Calculated properties

lithium magnesium titanium oxide (LiMg7Ti8O24) [R3, #146] was studied in r2SCAN+U, where its volume of the conventional unit cell (hexagonal axes, Z = 3) equals 1234 Å³.
Within GFN1-xTB (tight binding), Al4P3Sb [R3m, #160] is found to have a volume of the conventional unit cell (hexagonal axes) of 536.6 Å³ and a number of formula units Z of 3.
Within r2SCAN+D3(BJ), BrCaH [P4/nmm, #129] is found to have a volume of the conventional unit cell (6 atoms) of 115.6 Å³.
Within r2SCAN, copper sulfide (CuS) [P-6m2, #187] is found to have a volume of the conventional unit cell of 101.2 Å³ and a number of formula units Z of 3.
Y2Au6Si3 [P-62m] was studied in r2SCAN, where its volume of the conventional unit cell (11 atoms) equals 213.1 Å³ and its volume per atom equals 19.37 Å³.
AlB3N2As2 [Cmm2] was studied in GFN1-xTB (tight binding) (remark: doubtful: it relaxed to a cell whose proportions differ from the given one's by over 8%), where its volume of the conventional unit cell equals 173.0 Å³ and its number of atoms in the cell equals 16.
strontium copper oxide (SrCuO2) [Cmmm, #65] was studied in r2SCAN, where its volume of the conventional unit cell (16 atoms) equals 226.2 Å³.
Within LDA, Mo3ReS5Te3 [Pm, #6] is found to have a volume of the conventional unit cell of 235.9 Å³, a number of atoms in the cell of 12 and a volume per atom of 19.66 Å³.
Within PBE, BaMnPbBi intermetallic [Imm2, #44] is found to have a volume of the conventional unit cell of 529.5 Å³ and a number of formula units Z of 4.
Sr2ScUO6 [P21/c] was studied in r2SCAN+U, where its volume of the conventional unit cell (Z = 2) equals 287.0 Å³.
titanium zinc nitride (Ti2ZnN) [P6_3/mmc, #194] was studied in r2SCAN, where its volume of the conventional unit cell (Z = 2) equals 104.0 Å³ and its volume per atom equals 13.00 Å³.
NdAlBi2 intermetallic [P-1, #2] was studied in r2SCAN+rVV10, where its volume of the conventional unit cell (Z = 12) equals 1317 Å³.
potassium silver lead fluoride (KAgPbF6) [P312, #149] was studied in BEEF-vdW, where its volume of the conventional unit cell (Z = 1) equals 182.2 Å³.
indium sulfide (InS) [Fm-3m, #225] was studied in SG4, where its volume of the conventional unit cell equals 172.9 Å³ and its number of formula units Z equals 4.
Within PBEsol, TiO [P-6m2] is found to have a volume of the conventional unit cell (2 atoms) of 18.82 Å³.
Within LDA, CSiSn2 [R3m, #160] is found to have a volume of the conventional unit cell (hexagonal axes, 12 atoms) of 246.6 Å³.
Within PBE, Cs2RbGa9 intermetallic [I-4m2, #119] is found to have a volume of the conventional unit cell (24 atoms) of 649.5 Å³ and a volume per atom of 27.06 Å³.
SbOF [P212121] was studied in r2SCAN+rVV10, where its volume of the conventional unit cell (Z = 4) equals 194.9 Å³.
SSe7Sn3Ta [Pm, #6] was studied in optB88-vdW, where its volume of the conventional unit cell equals 319.4 Å³ and its number of atoms in the cell equals 12.
Within PET-OMat-S (machine-learned potential), chromium sulfide (CrS2) [I-42d, #122] (remark: doubtful: it relaxed to a cell whose proportions differ from the given one's by over 8%) is found to have a volume of the conventional unit cell of 288.0 Å³ and a number of atoms in the cell of 12.
Within PBEsol, HfSiC2 [P3m1] is found to have a volume of the conventional unit cell (Z = 1) of 51.83 Å³.
lithium lead zinc oxide (Li2PbZnO4) [Pc, #7] was studied in r2SCAN+rVV10, where its volume of the conventional unit cell equals 193.3 Å³, its number of formula units Z equals 2 and its volume per atom equals 12.08 Å³.
cesium sodium bismuth fluoride (Cs2NaBiF6) [Fm-3m, #225] was studied in r2SCAN, where its volume of the conventional unit cell equals 764.3 Å³, its number of formula units Z equals 4 and its volume per atom equals 19.11 Å³.
MgMnO3 [R-3] was studied in HSE06, where its volume of the conventional unit cell (hexagonal axes, Z = 6) equals 287.4 Å³.
Within PBE+rVV10L, GaAlP2 [R3m] is found to have a volume of the conventional unit cell (hexagonal axes) of 248.1 Å³ and a number of atoms in the cell of 12.
magnesium manganese boride (Mg3Mn20B6) [Fm-3m, #225] was studied in PBE, where its volume of the conventional unit cell equals 1224 Å³ and its number of formula units Z equals 4.
Within r2SCAN, Mg8RhAu2 intermetallic [C2/m, #12] is found to have a volume of the conventional unit cell (22 atoms) of 417.8 Å³ and a volume per atom of 18.99 Å³.
zinc molybdenum oxide (Zn2Mo3O8) [P6_3mc, #186] was studied in r2SCAN+U, where its volume of the conventional unit cell (26 atoms) equals 286.0 Å³.
Br5ClCs2Ge [I4mm, #107] was studied in PET-OMat-S (machine-learned potential), where its volume of the conventional unit cell (18 atoms) equals 672.2 Å³ and its volume per atom equals 37.34 Å³.
Fe8Ge [I4/mmm] was studied in r2SCAN, where its volume of the conventional unit cell equals 218.0 Å³, its number of atoms in the cell equals 18 and its volume per atom equals 12.11 Å³.
Within r2SCAN+D4, Hg2IO [C2/m, #12] is found to have a volume of the conventional unit cell (Z = 4) of 420.3 Å³ and a volume per atom of 26.27 Å³.
GeInO3 [P-31m, #162] was studied in MACE-MPA-0 (machine-learned potential), where its volume of the conventional unit cell (10 atoms) equals 151.7 Å³.